Calculations on La$_{2}$Au$_{3}$Zn$_{4}$Ga (P$\bar{4}$m2, No. 115) with r2SCAN yield an avg. Bader vol. (La) of 22.6 Å3, an avg. Bader vol. (Au) of 26.1 Å3, an avg. Bader vol. (Zn) of 15.5 Å3 and an avg. Bader vol. (Ga) of 19.1 Å3. With r2SCAN, we obtain for CaYO$_{2}$Cl (C2/m, No. 12) a cell volume per atom of 18.9 Å3/atom. Calculations on La2Pt4ZnGe3 (P-4m2) with r2SCAN yield a CIELAB lightness L* of 73, a CIELAB red-green coordinate a* of 2, a b* (CIELAB color) of 3 and a C*$_{ab}$ of 4. Calculations on mullite-type BiMn$_{2}$O$_{5}$ with r²SCAN+U yield a root-mean-square displacement of Bi along one axis at 298 K of 0.071 Å, a root-mean-square displacement of Mn along one axis at 298 K of 0.061 Å and a root-mean-square displacement of O along one axis at 298 K of 0.078 Å. With r²SCAN+rVV10 with HSE06 band edges, we obtain for SrTe(100) on a ZnO(10$\bar{1}$0) substrate a VBO (SrTe relative to ZnO) of 1.52 eV and a CBO (SrTe relative to ZnO) of 1.20 eV. With r2SCAN, we obtain for HfCu$_{4}$Sn (F$\bar{4}$3m, No. 216) a CIELAB lightness L* of 86, a CIELAB red-green coordinate a* of 0.00, a b* (CIELAB color) of 4 and a C*$_{ab}$ of 4. Calculations on a (110) slab of Mg$_{2}$HgSe$_{3}$ (Cmc2$_{1}$, No. 36) with r2SCAN yield a VBM depth below vacuum of 6.34 eV. With r²SCAN+rVV10 shifted to the HSE06 gap, we obtain for Ge$_{4}$SeS$_{3}$ (P$\bar{1}$, No. 2) a calculated blueshift of the absorption onset from the bandgap of 0.44 eV, a direct-transition absorption onset at α = 10 × 10⁴ cm⁻¹ of 2.39 eV, an α$_{dir}$(589 nm) of 1.1 per μm and a limiting efficiency of a 0.5-micrometre-thick solar cell based on the direct absorption spectrum of 20.6 %. With LDA, we obtain for Li3PS2O2 (Fmm2) (remark: doubtful: it relaxed to a cell whose proportions differ from the given one's by over 8%) a cell volume per atom of 13.1 Å3/atom. With r²SCAN+rVV10, we obtain for K$_{2}$NbCl$_{4}$F$_{2}$ (C2/m, No. 12) a m*$_{h}$,b of 34 m_e and an effective mass of holes along c* of 36 m_e. With r2SCAN, we obtain for YMnS$_{3}$ (Pnma, No. 62) a N_4d(E$_{F}$) of Y in states/(eV·Y atom) of 0.026, a N_3d(E$_{F}$) of Mn in states/(eV·Mn atom) of 0.17 and a N_3p(E$_{F}$) of S in states/(eV·S atom) of 0.10. Calculations on a Mn dopant on a Sb site (Mn$_{Sb}$) in YSbS$_{3}$ (P2$_{1}$/m, No. 11) (in the growth limit that most favours this defect) with r²SCAN+rVV10 with HSE06 band edges (remark: further charges may be stable) yield a charge-state -3 formation energy (E$_{F}$ at the VB maximum) of 4.13 eV and a charge-state -4 formation energy (E$_{F}$ at the VB maximum) of 6.01 eV. Calculations on WRuCoSi$_{3}$ (Pmm2, No. 25) with r2SCAN yield a mass density of 8.116 g/cm3, a mean nearest-neighbour distance of 2.384 Å, an a-axis lattice constant of 3.874 Å, a unit-cell edge length b of 3.948 Å, a lattice constant c of 5.727 Å and a mean W-site bond distance (CN = 10) of 2.646 Å. With r2SCAN, we obtain for ZnGeAsP (I2$_{1}$2$_{1}$2$_{1}$, No. 24) a mean phonon frequency ⟨ω⟩ for Zn atoms of 154 cm⁻¹, a mean phonon frequency ⟨ω⟩ for Ge atoms of 195 cm⁻¹, a mean phonon frequency ⟨ω⟩ for As atoms of 187 cm⁻¹ and a mean phonon frequency ⟨ω⟩ for P atoms of 304 cm⁻¹. With PET-OMAD-S (machine-learned potential), we obtain for Al$_{7}$PN$_{2}$Sb$_{4}$ (R3m, No. 160) (remark: without LO-TO splitting) a highest optical phonon frequency at Γ of 706 cm⁻¹. With r²SCAN with hybrid band edges, we obtain for an a-Ga$_{0.7}$Ba$_{0.3}$O$_{1.35}$ gate dielectric on Si (remark: a learned potential made the glass; this method failed its lab check) a conduction band discontinuity (Ga$_{0.7}$Ba$_{0.3}$O$_{1.35}$ relative to Si) of 0.167 eV and a valence band discontinuity (hole barrier) of 3.78 eV. With r2SCAN, we obtain for TiAu$_{8}$Al$_{2}$ (C2/m, No. 12) a plasma frequency of 3.68 eV, an RMS Fermi velocity of 5.41 ×10⁵ m/s, a ρ·λ of 21.3 ×10⁻¹⁶ Ω m², a smallest principal plasma frequency of 3.03 eV, a largest principal value of ω$_{p}$ of 4.53 eV and a resistivity scaling figure of merit ρλ for the best axis of 14.6 ×10⁻¹⁶ Ω m². With r²SCAN+rVV10, we obtain for a (100) slab of InGa$_{3}$Sb$_{4}$ (P$\bar{4}$3m, No. 215) (terminated by half a plane of Ga, with 2 Sb beneath, from the bulk band edges) an E$_{vac}$ − E$_{CBM}$ of 4.30 eV. With PBEsol, we obtain for Zr$_{4}$NiP (P4/mcc, No. 124) a cell volume per atom of 17.9 Å3/atom. Calculations on Cs$_{3}$InCl$_{6}$ (R$\bar{3}$, No. 148) with PBEsol yield a cell volume per atom of 36.0 Å3/atom. With r2SCAN, we obtain for Lu2Sn2O7 (Fd-3m) a highest principal lattice thermal conductivity (LTC) at 300 K from an r2SCAN phonon BTE calculation of 2.33 W/mK. With r2SCAN, we obtain for PdAlIrO$_{6}$ (P$\bar{3}$1c, No. 163) a N_4d(E$_{F}$) of Pd in states/(eV·Pd atom) of 0.42, a N_3p(E$_{F}$) of Al in states/(eV·Al atom) of 0.011, a N_5d(E$_{F}$) of Ir in states/(eV·Ir atom) of 0.78 and a N_2p(E$_{F}$) of O in states/(eV·O atom) of 0.26. With r2SCAN, we obtain for YbSnTeO6 (P312) a net magnetic moment μ of 0.00 μB per atom. With r2SCAN, we obtain for Sr-doped Ti at 850 K a grain boundary segregation free energy of -0.504 eV, an E$_{seg}$,min of -0.625 eV and a solute relaxation volume of 15.135 Å3. Calculations on K$_{2}$Fe(SO$_{4}$)$_{2}$·2H$_{2}$O (P$\bar{1}$, No. 2) with r²SCAN+U shifted to the HSE06 gap yield a direct-transition absorption onset at α = 1 × 10⁴ cm⁻¹ of 5.68 eV, a calculated blueshift of the absorption onset from the bandgap of 1.33 eV, a direct-transition absorption onset at α = 10 × 10⁴ cm⁻¹ of 6.31 eV, an α$_{dir}$(589 nm) of 0.00 per μm and a limiting efficiency of a 0.5-micrometre-thick solar cell based on the direct absorption spectrum of 0.0 %. With r²SCAN+rVV10, we obtain for C$_{14}$H$_{16}$FeN$_{2}$O$_{6}$ (P2$_{1}$/c, No. 14) a bulk modulus of 23 GPa. Calculations on Pd$_{5}$Pt$_{6}$Al (Cmmm, No. 65) with r2SCAN yield a DOS spin polarization at E$_{F}$ of -9 %. With vdW-DF-cx, we obtain for V2IrCu (P4/mmm) a calculated electronic band gap of 0.00 eV. Calculations on Ba$_{2}$Ag$_{3}$Al$_{4}$Ge (P$\bar{4}$m2, No. 115) with r2SCAN yield a per-atom electron population of the occupied Ba(5p) states of 6.0, a mean energy of the filled barium 5p states measured from the Fermi level of -13.42 eV, a per-atom electron population of the occupied Ag(4d) states of 9.8, a mean energy of the filled silver 4d states measured from the Fermi level of -5.32 eV, a per-atom electron population of the occupied Al(3p) states of 2.5 and a mean energy of the filled aluminum 3p states measured from the Fermi level of -2.45 eV. With r2SCAN, we obtain for HfFeIn$_{5}$ (P4/mmm, No. 123) a DOS at E$_{F}$ with SOC of 0.42 per eV per atom. Calculations on the O-terminated diamond(100)–Ag interface with r2SCAN yield an interfacial energy of -0.89 J/m2. Calculations on Fe$_{6}$AlSn (P4/mmm, No. 123) with r2SCAN yield a CIELAB lightness L* of 77, a CIELAB red-green coordinate a* of 2 and a C*$_{ab}$ of 4.